DFT results

With hybrid DFT (HSE06), we obtain for ScIn₃AlN₅ (space group R3m, No. 160) a cell volume (hexagonal axes) of 426.9 Å³, a number of formula units Z of 3 and a volume per atom of 14.23 Å³.